Computed values

Er3GaTe2 in Immm by r2SCAN+rVV10, harmonic → highest phonon frequency calculated with r2SCAN 192 cm^-1, vibrational entropy S_vib at 298 K (r2SCAN) 255.6 J/(mol K), r2SCAN imaginary soft-mode frequency (most negative value, 0 if none) 0 cm^-1, square root of the one-axis MSD of tellurium atoms at 0 K calculated with the r²SCAN functional 0.0359 Å, mean vibration frequency of tellurium atoms with the r²SCAN meta-GGA 118 cm^-1, tellurium mean force constant ⟨F⟩ calculated with r2SCAN 114 N/m
tetragonal Sr2ZnGe2OS6 in P-42_1m, tetragonal by r2SCAN+rVV10, harmonic → highest phonon frequency calculated with r2SCAN 703 cm^-1, vibrational entropy S_vib at 298 K (r2SCAN) 349 J/(mol K), r2SCAN imaginary soft-mode frequency (most negative value, 0 if none) 0 cm^-1, square root of the one-axis MSD of germanium atoms at 0 K calculated with the r²SCAN functional 0.04 Å, mean vibration frequency of germanium atoms with the r²SCAN meta-GGA 232 cm^-1, germanium mean force constant ⟨F⟩ calculated with r2SCAN 321 N/m
hexagonal Li3Zn2Sn4 in P6_3/mmc, hexagonal by r2SCAN+rVV10, harmonic → highest phonon frequency calculated with r2SCAN 295 cm^-1, vibrational entropy S_vib at 298 K (r2SCAN) 316.8 J/(mol K), r2SCAN imaginary soft-mode frequency (most negative value, 0 if none) 0 cm^-1, 1D u_rms(Zn) at 0 K (r2SCAN+rVV10) 0.0484 Å, mean vibration frequency of zinc atoms with the r²SCAN meta-GGA 135 cm^-1, zinc mean force constant ⟨F⟩ calculated with r2SCAN 80 N/m
triclinic TeSe3O in P1, triclinic by r2SCAN+rVV10, harmonic → highest phonon frequency calculated with r2SCAN 725 cm^-1, vibrational entropy S_vib at 298 K (r2SCAN) 187.0 J/(mol K), r2SCAN imaginary soft-mode frequency (most negative value, 0 if none) 0 cm^-1, mean vibration frequency of tellurium atoms with the r²SCAN meta-GGA 138 cm^-1, tellurium mean force constant ⟨F⟩ calculated with r2SCAN 236 N/m
monoclinic Cd2Sn2SbAs3 in C2, monoclinic by r2SCAN+rVV10, harmonic → highest phonon frequency calculated with r2SCAN 227 cm^-1, vibrational entropy S_vib at 298 K (r2SCAN) 327.2 J/(mol K), r2SCAN imaginary soft-mode frequency (most negative value, 0 if none) 0 cm^-1, mean vibration frequency of tin atoms with the r²SCAN meta-GGA 131 cm^-1, tin mean force constant ⟨F⟩ calculated with r2SCAN 154 N/m
rhombohedral InSbTe3 in R3m, rhombohedral by r2SCAN+rVV10, harmonic → highest phonon frequency calculated with r2SCAN 170 cm^-1, vibrational entropy S_vib at 298 K (r2SCAN) 242.0 J/(mol K), r2SCAN imaginary soft-mode frequency (most negative value, 0 if none) 0 cm^-1, mean vibration frequency of antimony atoms with the r²SCAN meta-GGA 91 cm^-1, antimony mean force constant ⟨F⟩ calculated with r2SCAN 70 N/m
rhombohedral In3Te4 in R-3m, rhombohedral by r2SCAN+rVV10, harmonic → highest phonon frequency calculated with r2SCAN 159 cm^-1, vibrational entropy S_vib at 298 K (r2SCAN) 338.1 J/(mol K), largest imaginary phonon frequency from dispersion-corrected r2SCAN (given as negative, 0 if none) 0 cm^-1
rhombohedral Li3Tb5Te8 in R-3m, rhombohedral by r2SCAN+rVV10, harmonic → highest phonon frequency calculated with r2SCAN 208 cm^-1, vibrational entropy S_vib at 298 K (r2SCAN) 685 J/(mol K), r2SCAN imaginary soft-mode frequency (most negative value, 0 if none) 0 cm^-1, square root of the one-axis MSD of tellurium atoms at 0 K calculated with the r²SCAN functional 0.0389 Å, mean vibration frequency of tellurium atoms with the r²SCAN meta-GGA 105 cm^-1, tellurium mean force constant ⟨F⟩ calculated with r2SCAN 92 N/m
orthorhombic PdSbAs in Pmn2_1, orthorhombic by r2SCAN+rVV10, harmonic → highest phonon frequency calculated with r2SCAN 229 cm^-1, vibrational entropy S_vib at 298 K (r2SCAN) 104.7 J/(mol K), r2SCAN imaginary soft-mode frequency (most negative value, 0 if none) 0 cm^-1, square root of the one-axis MSD of antimony atoms at 0 K calculated with the r²SCAN functional 0.0354 Å, mean vibration frequency of antimony atoms with the r²SCAN meta-GGA 136 cm^-1, antimony mean force constant ⟨F⟩ calculated with r2SCAN 153 N/m
monoclinic PtTe5 in P2/m, monoclinic by r2SCAN+rVV10, harmonic → highest phonon frequency calculated with r2SCAN 168 cm^-1, vibrational entropy S_vib at 298 K (r2SCAN) 270.0 J/(mol K), r2SCAN imaginary soft-mode frequency (most negative value, 0 if none) 0 cm^-1, square root of the one-axis MSD of tellurium atoms at 0 K calculated with the r²SCAN functional 0.0404 Å, mean vibration frequency of tellurium atoms with the r²SCAN meta-GGA 101 cm^-1, tellurium mean force constant ⟨F⟩ calculated with r2SCAN 87 N/m
hexagonal Ba3Zn2Ga4 in P-6m2, hexagonal by r2SCAN+rVV10, harmonic → highest phonon frequency calculated with r2SCAN 212 cm^-1, vibrational entropy S_vib at 298 K (r2SCAN) 400.5 J/(mol K), r2SCAN imaginary soft-mode frequency (most negative value, 0 if none) 0 cm^-1, mean vibration frequency of zinc atoms with the r²SCAN meta-GGA 110 cm^-1, zinc mean force constant ⟨F⟩ calculated with r2SCAN 54 N/m
rhombohedral ZnAlSbTe in R3m, rhombohedral by r2SCAN+rVV10, harmonic → highest phonon frequency calculated with r2SCAN 342 cm^-1, vibrational entropy S_vib at 298 K (r2SCAN) 146.4 J/(mol K), r2SCAN imaginary soft-mode frequency (most negative value, 0 if none) 0 cm^-1, square root of the one-axis MSD of antimony atoms at 0 K calculated with the r²SCAN functional 0.0395 Å, mean vibration frequency of antimony atoms with the r²SCAN meta-GGA 124 cm^-1, antimony mean force constant ⟨F⟩ calculated with r2SCAN 153 N/m
rhombohedral PdPtTe3 in R-3m, rhombohedral by r2SCAN+rVV10, harmonic → highest phonon frequency calculated with r2SCAN 204 cm^-1, vibrational entropy S_vib at 298 K (r2SCAN) 200.0 J/(mol K), r2SCAN imaginary soft-mode frequency (most negative value, 0 if none) 0 cm^-1, square root of the one-axis MSD of tellurium atoms at 0 K calculated with the r²SCAN functional 0.0362 Å, mean vibration frequency of tellurium atoms with the r²SCAN meta-GGA 121 cm^-1, tellurium mean force constant ⟨F⟩ calculated with r2SCAN 123 N/m
tetragonal Ga2TeSe2 in I4_1md, tetragonal by r2SCAN+rVV10, harmonic → highest phonon frequency calculated with r2SCAN 295 cm^-1, vibrational entropy S_vib at 298 K (r2SCAN) 192.5 J/(mol K), r2SCAN imaginary soft-mode frequency (most negative value, 0 if none) 0 cm^-1, square root of the one-axis MSD of tellurium atoms at 0 K calculated with the r²SCAN functional 0.0473 Å, mean vibration frequency of tellurium atoms with the r²SCAN meta-GGA 92 cm^-1, tellurium mean force constant ⟨F⟩ calculated with r2SCAN 96 N/m
tetragonal Ga2SnTe in I-42d, tetragonal by r2SCAN+rVV10, harmonic → highest phonon frequency calculated with r2SCAN 247 cm^-1, vibrational entropy S_vib at 298 K (r2SCAN) 161.6 J/(mol K), r2SCAN imaginary soft-mode frequency (most negative value, 0 if none) 0 cm^-1, square root of the one-axis MSD of tellurium atoms at 0 K calculated with the r²SCAN functional 0.04 Å, mean vibration frequency of tellurium atoms with the r²SCAN meta-GGA 108 cm^-1, tellurium mean force constant ⟨F⟩ calculated with r2SCAN 104 N/m
rhombohedral Y4N3 in R-3m, rhombohedral by r2SCAN+rVV10, harmonic → highest phonon frequency calculated with r2SCAN 512 cm^-1, vibrational entropy S_vib at 298 K (r2SCAN) 160.3 J/(mol K), largest imaginary phonon frequency from dispersion-corrected r2SCAN (given as negative, 0 if none) 0 cm^-1
La3ZnSi2 in Pnma by r2SCAN+rVV10, harmonic → highest phonon frequency calculated with r2SCAN 278 cm^-1, vibrational entropy S_vib at 298 K (r2SCAN) 229.2 J/(mol K), r2SCAN imaginary soft-mode frequency (most negative value, 0 if none) 0 cm^-1, 1D u_rms(Zn) at 0 K (r2SCAN+rVV10) 0.0477 Å, mean vibration frequency of zinc atoms with the r²SCAN meta-GGA 137 cm^-1, zinc mean force constant ⟨F⟩ calculated with r2SCAN 85 N/m
monoclinic Zn2Sn2Sb3As in C2, monoclinic by r2SCAN+rVV10, harmonic → highest phonon frequency calculated with r2SCAN 230 cm^-1, vibrational entropy S_vib at 298 K (r2SCAN) 320.0 J/(mol K), square root of the one-axis MSD of tin atoms at 0 K calculated with the r²SCAN functional 0.0401 Å, mean vibration frequency of tin atoms with the r²SCAN meta-GGA 129 cm^-1, tin mean force constant ⟨F⟩ calculated with r2SCAN 145 N/m
orthorhombic ScHf3Zr2CuTe2 in Pnma, orthorhombic by r2SCAN+rVV10, harmonic → highest phonon frequency calculated with r2SCAN 241 cm^-1, vibrational entropy S_vib at 298 K (r2SCAN) 342.0 J/(mol K), r2SCAN imaginary soft-mode frequency (most negative value, 0 if none) 0 cm^-1, square root of the one-axis MSD of tellurium atoms at 0 K calculated with the r²SCAN functional 0.034 Å, mean vibration frequency of tellurium atoms with the r²SCAN meta-GGA 142 cm^-1, tellurium mean force constant ⟨F⟩ calculated with r2SCAN 172 N/m
orthorhombic Hf4Be2GeSiTe2 in Pmm2, orthorhombic by r2SCAN+rVV10, harmonic → highest phonon frequency calculated with r2SCAN 627 cm^-1, vibrational entropy S_vib at 298 K (r2SCAN) 299 J/(mol K), r2SCAN imaginary soft-mode frequency (most negative value, 0 if none) 0 cm^-1, square root of the one-axis MSD of germanium atoms at 0 K calculated with the r²SCAN functional 0.035 Å, mean vibration frequency of germanium atoms with the r²SCAN meta-GGA 219 cm^-1, germanium mean force constant ⟨F⟩ calculated with r2SCAN 226 N/m
orthorhombic CaZnSe2 in Pmn2_1, orthorhombic by r2SCAN+rVV10, harmonic → highest phonon frequency calculated with r2SCAN 283 cm^-1, vibrational entropy S_vib at 298 K (r2SCAN) 148.4 J/(mol K), r2SCAN imaginary soft-mode frequency (most negative value, 0 if none) 0 cm^-1, 1D u_rms(Zn) at 0 K (r2SCAN+rVV10) 0.05104 Å, mean vibration frequency of zinc atoms with the r²SCAN meta-GGA 133 cm^-1, zinc mean force constant ⟨F⟩ calculated with r2SCAN 84 N/m
rhombohedral La2TeI2 in R-3m, rhombohedral by r2SCAN+rVV10, harmonic → highest phonon frequency calculated with r2SCAN 167 cm^-1, vibrational entropy S_vib at 298 K (r2SCAN) 241.5 J/(mol K), largest imaginary phonon frequency from dispersion-corrected r2SCAN (given as negative, 0 if none) 0 cm^-1
rhombohedral Er2SI2 in R-3m, rhombohedral by r2SCAN+rVV10, harmonic → highest phonon frequency calculated with r2SCAN 328 cm^-1, vibrational entropy S_vib at 298 K (r2SCAN) 200.5 J/(mol K), largest imaginary phonon frequency from dispersion-corrected r2SCAN (given as negative, 0 if none) 0 cm^-1